Simulation summary

## Fd-3m Si(110) on Pnma GeSe(001)
r²SCAN+rVV10 results
work of separation: 1.35 J/m²
shortest distance across: 2.35 Å
interface dipole: 0.67 eV

## CuPd(110) on Pt2Si(101) (ThH2 structure)
r²SCAN+rVV10 results
work of separation: 2.95 J/m²
work of adhesion (at most twice the metal's surface energy): 2.95 J/m²
contact angle: 59 degrees
spacing: 2.05 Å

## LaPt2(110) (Fd-3m)/Au(111) (Fm-3m) stack
r²SCAN+rVV10 results
work of separation: 2.52 J/m²
shortest distance across: 2.60 Å
contact potential: -2.13 eV

## BaMg2P2(0001) (P-3m1)/MgGeO3(110) (C2/c) stack
r²SCAN+rVV10 results
work of separation: 0.82 J/m²
shortest distance across: 1.97 Å
interface dipole: -0.18 eV

## WO3(001) (P4/nmm)/CaO2(001) (I4/mmm) stack
r²SCAN+rVV10 results
work of separation: 0.262 J/m²
shortest distance across: 2.49 Å
interface dipole: 1.10 eV

## Fd-3m ScNi2(111) on Fm-3m Ag(111)
r²SCAN+rVV10 results
work of separation: 2.93 J/m²
shortest distance across: 2.64 Å
contact potential: 0.204 eV

## F-43m AlSb(110) on R-3c Ba3W2O9(11-20)
r²SCAN+rVV10 results
work of separation: 0.22 J/m²
shortest distance across: 3.14 Å
interface dipole: 0.40 eV

## NbN(100) (Fm-3m)/TaO2(110) (P42/mnm) stack
r²SCAN+rVV10 results
work of separation: 1.71 J/m²
shortest distance across: 2.03 Å

## MnPt(101) (P4/mmm)/Ca5P3O12F(0001) (P63/m) stack
r²SCAN+rVV10 results
remark: this method failed a lab check: work of separation
work of separation: 0.74 J/m²

## NaInSe2(10-14) (R-3m)/AlGaAs2(100) (P-4m2) [zincblende (110)] stack
r²SCAN+rVV10 results
work of separation: 0.760 J/m²
shortest distance across: 2.50 Å
interface dipole: -1.32 eV

## LaPd3(100) (Pm-3m)/MnTe(10-10) (P63/mmc) stack
r²SCAN+rVV10 results
remark: this method failed a lab check: work of separation
work of separation: 2.10 J/m²

## bilayer SnBi2Se4
r²SCAN+rVV10 results
remark: this method failed a lab check: work of separation
work of separation: 0.302 J/m²

## LaCrO3(100) (Pnma)/ScF3(110) (Pm-3m) stack
r²SCAN+rVV10 results
work of separation: 2.25 J/m²
shortest distance across: 1.96 Å
interface dipole: -2.43 eV

## CdSe(0001)A (P63mc)/TiS2(0001) (P-3m1) stack
r²SCAN+rVV10 results
work of separation: 0.416 J/m²
shortest distance across: 2.14 Å
interface dipole: -0.838 eV

## La2O3(01-11) (P-3m1)/Sm2O2Te(101) (I4/mmm) stack
r²SCAN+rVV10 results
work of separation: 1.35 J/m²
shortest distance across: 2.25 Å
interface dipole: 0.0983 eV

## HfZrO4(001) (P21) [ferroelectric hafnia (100)]/Ba2ZnBi2(010) (Ibam) stack
r²SCAN+rVV10 results
work of separation: 0.85 J/m²
shortest distance across: 2.76 Å
interface dipole: 1.29 eV